First-principles data

monoclinic AlY$_3$Zn$_2$ (C2/m, No. 12) / r2SCAN / cell volume: 276.0 Å³ / number of formula units Z: 2 / volume per atom: 23.00 Å³
orthorhombic AlGaS$_3$ (Pnma, No. 62) / r2SCAN / cell volume: 417.6 Å³ / number of formula units Z: 4
Sn2GePb5 (Pm) / PBEsol / cell volume: 297.5 Å³ / number of atoms in the cell: 8
rhombohedral F$_{15}$VZr$_3$ (R$\bar{3}$c, No. 167) / r²SCAN+U / cell volume (hexagonal axes, 114 atoms): 1368 Å³
rhombohedral AuS$_2$Sc (R$\bar{3}$m, No. 166) / r2SCAN / cell volume (hexagonal axes, Z = 3): 273.0 Å³
tetragonal AsIn$_2$LiS$_2$ (I$\bar{4}$m2, No. 119) / LDA / cell volume (12 atoms): 283.3 Å³
B20 CoGe (P213) / SevenNet-0 (machine-learned potential) / cell volume: 100.6 Å³ / number of atoms in the cell: 8
rutile iridium(IV) oxide / r2SCAN / cell volume (Z = 2): 64.55 Å³ / volume per atom: 10.76 Å³